1. BaAsSe2 (C2): r²SCAN refractive index for light polarized at θ = 5° from z and φ = 0° from x 2.408, index of refraction for b-polarized light 2.448, refractive index for light polarized at θ = 85° from z and φ = 180° from x 3.049
2. Cd3Zn2TeSe4 (Imm2): r2SCAN and r2SCAN+rVV10 refractive index for polarisation parallel to the a-axis 2.610, index of refraction for b-polarized light 2.647, refractive index for light polarized along the c axis 2.598
3. KB$_5$O$_6$(OH)$_4$·2H$_2$O (Aea2): r2SCAN and r2SCAN+rVV10 refractive index for polarisation parallel to the a-axis 1.503, index of refraction for b-polarized light 1.453, refractive index for light polarized along the c axis 1.442 [measured: refractive index = 1.436 (santite, at 589 nm, single value given for orthorhombic crystal)]
4. β-Hg$_3$K$_2$Ge$_2$S$_8$: r2SCAN and r2SCAN+rVV10 index of refraction for b-polarized light 2.112, refractive index for light polarized at θ = 41° from z and φ = 180° from x 2.254, refractive index for light polarized at θ = 49° from z and φ = 0° from x 2.395
5. La$_3$WO$_9$B (P6$_3$): r²SCAN ordinary index of refraction n$_o$ (E ⊥ c) 2.043, refractive index for light polarized along the c axis 2.066
6. Mg2CdZnS4 (I-42m): r²SCAN ordinary index of refraction n$_o$ (E ⊥ c) 2.142, refractive index for light polarized along the c axis 2.110
7. ZnMgGeO$_4$ (P4$_1$22): r²SCAN ordinary index of refraction n$_o$ (E ⊥ c) 1.884, refractive index for light polarized along the c axis 1.884